Computed values

Task: estimate the HSE result for AgIn7Ga8Al16O48 in P2.
Answer: magnetic moment per formula unit 0.00 μB

Q: What does r2SCAN+rVV10 give for LiCa3Mg in R3m?
A: The magnetic moment is 0.00 μB per formula unit.

Q: What does GGA-PBEsol give for TiN in P-6m2?
A: The total magnetic moment is 0.42 μB per formula unit.

Q: What does GGA-PBEsol give for Rb2Fe3IrAs4 in C222 (remark: doubtful)?
A: The total magnetic moment is 0.04 μB per formula unit.

Task: estimate the GGA-PBEsol result for Mn2CoAgSb2 in R3m (remark: another spin order may be lower).
Answer: net moment 8.03 μB/formula unit

Q: What does GGA-PBEsol give for NiCoS2 in R-3m (remark: another spin order may be lower)?
A: The net moment is 0.63 μB/formula unit.

Task: estimate the HSE result for Mg2Sn3O8 in P63mc.
Answer: total magnetic moment per formula unit 0.00 Bohr magnetons

Task: estimate the GGA-PBE result for Ti3Rh5 in Pbam.
Answer: total spin moment 0.00 μB per formula unit

Q: What does r2SCAN+rVV10 give for InGa3S4 in P21/m?
A: The magnetic moment is 0.00 μB/formula unit.

Q: What does PBEsol+SOC give for W2FeB2 in P4/mbm (remark: other calculations of this phase find no net moment)?
A: The total magnetic moment per formula unit is 1.64 μB.

Q: What does r2SCAN+rVV10 give for Cs3LiCu2Br8 in P-3m1?
A: The total spin moment per formula unit is 2.00 μB.

Task: estimate the r²SCAN result for Fe5Pd in P4/mmm (remark: the magnetic order is undecided).
Answer: total magnetic moment 14.47 μB/formula unit